Calculations on BaZnSi (space group P6_3/mmc, #194) with PBEsol yield a mean density of states in a window of roughly ±0.2 eV centred on E_F of 0.341 states/eV per atom.
Calculations on wurtzite cadmium selenide with HSE06 yield a calculated E_g of 1.58 eV. Experimentally, it has a band gap of 1.74 eV (α, 298 K).